| Formula | Symmetry | Method | Result |
|---|---|---|---|
| AlN | Pa-3 | PBEsol | conventional cell volume (16 atoms) 160.1 Å³; volume per atom 10.01 Å³ |
| CaAu2AgAl2 | No. 164 | PBEsol | conventional cell volume 114.3 Å³; number of formula units Z 1; volume per atom 19.06 Å³ |
| ZnAl4As4S | No. 160 | SG4 | conventional cell volume (hexagonal axes) 662.7 Å³; number of atoms in the cell 30; volume per atom 22.09 Å³ |
| NiZnAl4 | No. 124 | r2SCAN | conventional cell volume (Z = 2) 176.9 Å³ |
| Sc4Sb3Se | Cmmm | rev-vdW-DF2 | conventional cell volume 381.6 Å³; number of atoms in the cell 16; volume per atom 23.85 Å³ |
| Hf2TiSe4Te2 | No. 12 | r²SCAN+D3(BJ) | conventional cell volume (18 atoms) 471.3 Å³ |
| helvite (Be3Mn4Si3O12S) | - | r²SCAN+U | conventional cell volume (46 atoms) 570.9 Å³ |
| Ag5NiSn2 | No. 25 | LAK | conventional cell volume (8 atoms) 156.1 Å³; volume per atom 19.51 Å³ |
| SrCa2LaNiFeNb2O12 | No. 9 | r2SCAN | conventional cell volume 979.2 Å³; number of atoms in the cell 80 |
| RbAuC2 | No. 123 | PBEsol | conventional cell volume 102.9 Å³; number of atoms in the cell 4; volume per atom 25.72 Å³ |
| Y3Ru2Au | P4/mmm | r²SCAN+D3(BJ)+SOC | conventional cell volume 121.7 Å³; number of atoms in the cell 6 |
| CuAuSn6 | No. 148 | PBEsol | conventional cell volume (hexagonal axes, Z = 3) 572.9 Å³; volume per atom 23.87 Å³ |